Computed values

Compound & Space group & Functional & Result \\
\hline
Cs2Lu2Bi2S & I4/mmm & SCAN+rVV10 & N(E) within ~0.2 eV of E$_F$ 0.250 states/eV per atom \\
La$_7$Sc & Fm-3m & r2SCAN meta-GGA & Drude plasma energy ħΩ_p 2.69 eV; rms Fermi velocity ⟨v_F²⟩^(1/2) 2.65 ×10⁵ m/s; bulk resistivity × electron mean free path 20.3 ×10⁻¹⁶ Ω m² \\
CsSb$_2$S$_4$ & P-1 & r2SCAN+rVV10 shifted to the HSE06 gap & zero-frequency electronic refractive index 2.69; high-frequency dielectric constant ε$_∞$ 7.26; index of refraction at 589 nm 3.03; Δn (long-wavelength limit) 0.368; 589 nm birefringence 0.532; photon energy at which the direct absorption coefficient reaches 1 μm⁻¹ 2.43 eV \\
LuBN2 & R-3c & r2SCAN meta-GGA & shear modulus μ 93 GPa; Young's modulus E 239 GPa \\